Computed values

r2SCAN gives ordered Ta0.25Nb0.75Zn2 (#156) a calculated band-gap energy of 0.00 eV. r2SCAN predicts that cation-ordered wurtzite Zn3WN4 (remark: signs depend on the cell's orientation) has a piezoelectric coefficient d15 of 2.2 pC/N, a piezoelectric coefficient d24 of 4.6 pC/N, a piezoelectric coefficient d31 of 2.1 pC/N, a piezoelectric coefficient d32 of 1.6 pC/N and a piezoelectric coefficient d33 of -3.7 pC/N. r2SCAN+U predicts that Bi2NiRuO6 (#14) has a ⟨q_Bader⟩(Bi) of 1.97 e, a ⟨q_Bader⟩(Ni) of 1.34 e, a ⟨q_Bader⟩(Ru) of 1.78 e and a ⟨q_Bader⟩(O) of -1.18 e. r2SCAN+U predicts that K2Co(HPO3)2·2H2O (#12) has an energy above the hull (EAH) of 45 meV atom⁻¹ and a ρ_calc of 2.51 g cm⁻³. r2SCAN+U predicts that K2Pu2Cl7 (Cmmm) has a magnetic moment per atom of 1.00 μB per atom. r2SCAN gives ThSi2-type GdSi2 an elastic tensor component C11 of 123 GPa, an elastic tensor component C12 of 54.7 GPa, an elastic tensor component C13 of 85.3 GPa, an elastic tensor component C33 of 116 GPa, an elastic tensor component C44 of 27.7 GPa and an elastic tensor component C66 of 53.4 GPa. r2SCAN predicts that CaNi5Sb3 (#63) has a plasma frequency of 2.77 eV, a √⟨v_F²⟩ of 3.13 ×10⁵ m/s, a ρ0 × λ of 21.4 ×10⁻¹⁶ Ω m², a lowest plasma frequency ωp of 2.37 eV, a largest principal plasma frequency of 3.11 eV and a ρλ product along the best axis of 17.7 ×10⁻¹⁶ Ω m². DD-RSH-CAM gives chlorine substituting for oxygen (Cl_O) in parawollastonite (CaSiO3) (on the 4e position, fractional coordinates 0.24, 0.63, 0.01) a (+1/-1) charge transition level above the VBM of 6.81 eV and a (+1/-1) charge transition level below the CBM of 2.31 eV. r2SCAN predicts that YTa2Fe3 (#123) has a reflectance (λ = 450 nm) of 51 %, a reflectance (λ = 550 nm) of 52 %, a reflectance (λ = 633 nm) of 54 % and a reflectance (λ = 650 nm) of 54 %. r2SCAN predicts that Mg3IrPd2Ga3 (P-62m) has an elastic tensor component C11 of 185 GPa, an elastic tensor component C12 of 98.9 GPa, an elastic tensor component C13 of 85.5 GPa, an elastic tensor component C33 of 110 GPa and an elastic tensor component C44 of 54.6 GPa. r2SCAN+rVV10 gives SbOF3 (#2) a pressure coefficient of the band gap dE_g/dP of -16.2 meV/GPa, a calculated volume deformation potential of the band gap aV of 0.28 eV, a calculated slope of the minimum direct gap vs. ln(V/V0) of -0.08 eV and a bulk modulus (K) of 17.3 GPa. r2SCAN+rVV10 with HSE06 band edges predicts that lithium substituting for cadmium (Li_Cd) in ordered Mg0.5Hg0.25Cd0.25Se (#121) (optimal growth conditions for forming the defect) has a formation energy at the VBM for charge state +1 of 0.69 eV, a formation energy at the VBM for charge state 0 of 1.00 eV and a formation energy at the VBM for charge state -1 of 1.40 eV. HSE06 gives antiperovskite Ca3BiN (#221) a calculated lowest direct bandgap of 1.05 eV, a calculated electronic band gap Eg with SOC included of 0.63 eV and a calculated direct band gap with SOC of 0.63 eV. r2SCAN gives Zr2V3Ru (R-3m) a reflectance (λ = 450 nm) of 60 %, a reflectance (λ = 550 nm) of 62 %, a reflectance (λ = 633 nm) of 67 % and a reflectance (λ = 650 nm) of 67 %. optB88-vdW gives Ta2WAl (P4/mmm) a cell volume per atom of 17.0 Å3/atom. r2SCAN gives GaIrSe3 (#62) an αh of 0.529, a hole polaron binding energy of 12 meV, a polaron effective mass mp* (holes) of 1.0 m_e and a mean longitudinal optical phonon energy of 22 meV. r2SCAN+rVV10 and PBEsol+U gives RbFe2Te3 (Cmcm) a low-frequency dielectric constant of 14.8. r2SCAN predicts that Sn3Si6C (#44) ((001) in-plane biaxial strain of +1%) (remark: without LO-TO splitting) has a highest Γ-point phonon frequency of 478 cm⁻¹. the study of a defect (r2SCAN, along one configuration coordinate) gives carbon substituting for nitrogen (C_N) in YAl7N8 (#8) a FWHM of the defect emission band at 300 K of 0.56 eV and a Huang-Rhys factor of the defect of 12.4. HSE06 predicts that MoCu2Ni (#123) (remark: doubtful: a missing or small moment may come from starting with too little spin, or none) has a single-crystal elastic constant C44 of 36.01 GPa. r2SCAN+rVV10 gives Ni(NH3)4(SCN)2 (#12) a me* of 5.30 m_e. r2SCAN predicts that Ag2V2O7 (C2/m) has a K/G of 2.20, a longitudinal wave velocity of 4.18 km/s, a sound velocity vT (shear mode) of 2.22 km/s, an average acoustic velocity of 2.48 km/s, a Debye temperature θD of 302 K and a minimum lattice thermal conductivity of 0.80 W m⁻¹ K⁻¹. r2SCAN predicts that a statistically disordered mixed crystal of Ta2.25Mo0.75B2 (#127) has a ΔHf of -0.69 eV per atom. r2SCAN+rVV10 predicts that BaSb3 (#12) has a Vzz at the Ba nucleus of 3.15 ×10²¹ V/m², a (Vxx − Vyy)/Vzz at the Ba site of 0.73, a magnitude of CQ(Ba) of 18.0 MHz and a highest Ba NQR frequency of 9.75 MHz.